[PBEsol] EuPo [Fm-3m]: total magnetic moment = 6.99 μB per formula unit